First-principles data

DFT-PBEsol gives NaLi3Te2 (#115) a unit cell volume (6 atoms) of 148.7 Å³ and a volume per atom of 24.78 Å³. rev-vdW-DF2 gives Nb2VS4Te2 (#156) a volume of the unit cell (Z = 1) of 193.7 Å³.